Simulation summary

| formula | symmetry | method | unit cell volume (Z = 4) [Å³] | volume per atom [Å³] |
|---|---|---|---|---|
| beta-GaSe | P63/mmc | PBE+D4 | 193.4 | 24.18 |